[r2SCAN+rVV10] C12H12N6O2 (P21/c): mean atoms-in-molecules (AIM) basin volume for C = 8.5 Å³, mean atoms-in-molecules (AIM) basin volume for H = 6.0 Å³, mean atoms-in-molecules (AIM) basin volume for O = 12.6 Å³, mean atoms-in-molecules (AIM) basin volume for N = 15.1 Å³
[r2SCAN+rVV10] AgSn4Se8 (R-3m): mean atoms-in-molecules (AIM) basin volume for Ag = 18.5 Å³, mean atoms-in-molecules (AIM) basin volume for Sn = 17.4 Å³, mean atoms-in-molecules (AIM) basin volume for Se = 31.1 Å³
[DFT-r2SCAN] Ba2Fe3B5 (C2): mean atoms-in-molecules (AIM) basin volume for Ba = 23.4 Å³, mean atoms-in-molecules (AIM) basin volume for Fe = 12.4 Å³, mean atoms-in-molecules (AIM) basin volume for B = 11.6 Å³
[r2SCAN+U] K2Np2O7 (Imma): mean atoms-in-molecules (AIM) basin volume for K = 19.9 Å³, mean atoms-in-molecules (AIM) basin volume for Np = 14.3 Å³, mean atoms-in-molecules (AIM) basin volume for O = 16.2 Å³
[DFT-r2SCAN] MgIrIn (Pmmm): mean atoms-in-molecules (AIM) basin volume for Mg = 7.0 Å³, mean atoms-in-molecules (AIM) basin volume for Ir = 31.6 Å³, mean atoms-in-molecules (AIM) basin volume for In = 22.7 Å³
[DFT-r2SCAN] Ti4CuGaN2 (P-6m2): mean atoms-in-molecules (AIM) basin volume for Ti = 9.7 Å³, mean atoms-in-molecules (AIM) basin volume for Cu = 19.2 Å³, mean atoms-in-molecules (AIM) basin volume for Ga = 20.6 Å³, mean atoms-in-molecules (AIM) basin volume for N = 11.2 Å³
[r2SCAN+rVV10] Cs2TaBr2Cl4 (I4/mmm): mean atoms-in-molecules (AIM) basin volume for Cs = 36.0 Å³, mean atoms-in-molecules (AIM) basin volume for Ta = 12.6 Å³, mean atoms-in-molecules (AIM) basin volume for Br = 35.9 Å³, mean atoms-in-molecules (AIM) basin volume for Cl = 31.0 Å³
[DFT-r2SCAN] RbK2IF8 (I-4m2): mean atoms-in-molecules (AIM) basin volume for Rb = 24.2 Å³, mean atoms-in-molecules (AIM) basin volume for K = 19.5 Å³, mean atoms-in-molecules (AIM) basin volume for I = 11.9 Å³, mean atoms-in-molecules (AIM) basin volume for F = 15.3 Å³
[DFT-r2SCAN] Sc2AgAl2 (C2/m): mean atoms-in-molecules (AIM) basin volume for Sc = 13.0 Å³, mean atoms-in-molecules (AIM) basin volume for Ag = 28.1 Å³, mean atoms-in-molecules (AIM) basin volume for Al = 22.2 Å³
[r2SCAN+U] Ca2AgCuF8 (P-1): mean atoms-in-molecules (AIM) basin volume for Ag = 15.3 Å³, mean atoms-in-molecules (AIM) basin volume for Ca = 11.4 Å³, mean atoms-in-molecules (AIM) basin volume for Cu = 10.3 Å³, mean atoms-in-molecules (AIM) basin volume for F = 13.8 Å³
[DFT-r2SCAN] V5MoFe4 (P4/mmm): mean atoms-in-molecules (AIM) basin volume for V = 10.8 Å³, mean atoms-in-molecules (AIM) basin volume for Mo = 17.2 Å³, mean atoms-in-molecules (AIM) basin volume for Fe = 14.9 Å³
[r2SCAN+rVV10] C6H9CdCl2N3S (P-1): mean atoms-in-molecules (AIM) basin volume for Cd = 17.8 Å³, mean atoms-in-molecules (AIM) basin volume for C = 9.3 Å³, mean atoms-in-molecules (AIM) basin volume for N = 13.1 Å³, mean atoms-in-molecules (AIM) basin volume for H = 5.6 Å³, mean atoms-in-molecules (AIM) basin volume for S = 29.7 Å³, mean atoms-in-molecules (AIM) basin volume for Cl = 32.1 Å³